Calculated properties

PBEsol+DMFT at 600 K with a fixed double counting predicts that MnPt7 (Fm-3m) has a spectral weight on magnetic ions normalised to the total at the poorer edge of the DMFT energy gap, assigned 0 if there is no gap or a broad band sets it of 0.00 %.

PBEsol+DMFT at 600 K predicts that CaVN2 (R-3m, #166) has a spectral weight on magnetic ions normalised to the total at the poorer edge of the DMFT energy gap, assigned 0 if there is no gap or a broad band sets it of 0.00 %.

PBEsol+DMFT at 600 K predicts that MnB4O7 (Pmn21, #31) (double counting: following, bands: pbesol, kelvin: 600) has a spectral weight on magnetic ions normalised to the total at the poorer edge of the DMFT energy gap, assigned 0 if there is no gap or a broad band sets it of 14 %.

r2SCAN+DMFT at 600 K gives Ba6RuNb9O30 (Cmm2, #35) (double counting: following, bands: r2scan, kelvin: 600) a spectral weight on magnetic ions normalised to the total at the poorer edge of the DMFT energy gap, assigned 0 if there is no gap or a broad band sets it of 0.00 %.

r2SCAN+DMFT at 600 K with a fixed double counting gives MnFeGa (P63/mmc) (double counting: fixed, bands: r2scan, kelvin: 600) a spectral weight on magnetic ions normalised to the total at the poorer edge of the DMFT energy gap, assigned 0 if there is no gap or a broad band sets it of 0.00 %.

r2SCAN+DMFT at 600 K with a fixed double counting predicts that HfMnAl (Amm2, #38) has a spectral weight on magnetic ions normalised to the total at the poorer edge of the DMFT energy gap, assigned 0 if there is no gap or a broad band sets it of 0.00 %.

PBEsol+DMFT at 600 K with a fixed double counting predicts that TiNb4S8 (R3m, #160) (double counting: fixed, bands: pbesol, kelvin: 600) has a spectral weight on magnetic ions normalised to the total at the poorer edge of the DMFT energy gap, assigned 0 if there is no gap or a broad band sets it of 0.00 %.

r2SCAN+DMFT at 600 K with a fixed double counting predicts that hexagonal Laves phase TiFe2 has a spectral weight on magnetic ions normalised to the total at the poorer edge of the DMFT energy gap, assigned 0 if there is no gap or a broad band sets it of 0.00 %.

PBEsol+DMFT at 600 K predicts that MgMo2O4 (Fd-3m, #227) has a spectral weight on magnetic ions normalised to the total at the poorer edge of the DMFT energy gap, assigned 0 if there is no gap or a broad band sets it of 0.00 %.

r2SCAN+DMFT at 600 K with a fixed double counting predicts that Fe3Sb (P63/mmc, #194) (double counting: fixed, kelvin: 600) has a spectral weight on magnetic ions normalised to the total at the poorer edge of the DMFT energy gap, assigned 0 if there is no gap or a broad band sets it of 0.00 %.

r2SCAN+DMFT at 600 K with a fixed double counting gives Mn5SiC (Cmcm, #63) a spectral weight on magnetic ions normalised to the total at the poorer edge of the DMFT energy gap, assigned 0 if there is no gap or a broad band sets it of 0.00 % and a mean persistent Mn moment (DMFT) of 1.49 μ_B.

PBEsol+DMFT at 600 K with U = 4.3 eV, J = 0.57 eV and a fixed double counting gives Cr2AlC MAX phase (P63/mmc, #194) (u: 4.3, j: 0.57, double counting: fixed, bands: pbesol, kelvin: 600) a spectral weight on magnetic ions normalised to the total at the poorer edge of the DMFT energy gap, assigned 0 if there is no gap or a broad band sets it of 0.00 %.

PBEsol+DMFT at 600 K with U = 5 eV predicts that Fe2SiO4 (Pnma) (u: 5.0, double counting: following, bands: pbesol, kelvin: 600) has a spectral weight on magnetic ions normalised to the total at the poorer edge of the DMFT energy gap, assigned 0 if there is no gap or a broad band sets it of 96 %.

PBEsol+DMFT at 600 K gives LiMgTi3VN6 (C2, #5) (double counting: following, bands: pbesol, kelvin: 600) a spectral weight on magnetic ions normalised to the total at the poorer edge of the DMFT energy gap, assigned 0 if there is no gap or a broad band sets it of 0.00 %.

r2SCAN+DMFT at 600 K with a fixed double counting predicts that HfWTc2 (Fm-3m, #225) has a spectral weight on magnetic ions normalised to the total at the poorer edge of the DMFT energy gap, assigned 0 if there is no gap or a broad band sets it of 0.00 %.

r2SCAN+DMFT at 600 K gives Ba4Ir2O9 (P63/mmc, #194) (double counting: following, bands: r2scan, kelvin: 600) a spectral weight on magnetic ions normalised to the total at the poorer edge of the DMFT energy gap, assigned 0 if there is no gap or a broad band sets it of 0.00 %.